DFT results

r2SCAN+rVV10 run on Rb2La2PaSe6 (space group C2/m) finished: per-atom electron population of the occupied Rb(4p) states = 6.0, DOS-weighted average of E − E_VBM over occupied Rb 4p states = -11.83 eV, per-atom electron population of the occupied La(5d) states = 1.7, per-atom electron population of the occupied La(4f) states = 0.2, DOS-weighted average of E − E_VBM over occupied La 4f states = -2.34 eV, per-atom electron population of the occupied Pa(6d) states = 2.4
DFT-r2SCAN run on Sc₃TiC₂S₂ (space group P3m1) finished: E_form = -1.48 eV/atom
DFT-r2SCAN run on Ti₂FePd (space group P4/mmm) finished: per-atom electron population of the occupied Ti(3d) states = 2.9, occupied Ti 3d band center relative to the Fermi level = -2.16 eV, per-atom electron population of the occupied Fe(3d) states = 6.9, occupied Fe 3d band center relative to the Fermi level = -2.25 eV, per-atom electron population of the occupied Pd(4d) states = 9.2, occupied Pd 4d band center relative to the Fermi level = -3.99 eV
DFT-r2SCAN run on NiIr (space group P6̄m2) finished: abs(m_spin) on Ni (SOC) = 0.97 Bohr magnetons, abs(m_spin) on Ir (SOC) = 0.57 Bohr magnetons, net μ_spin (SOC) = 1.49 μB per formula unit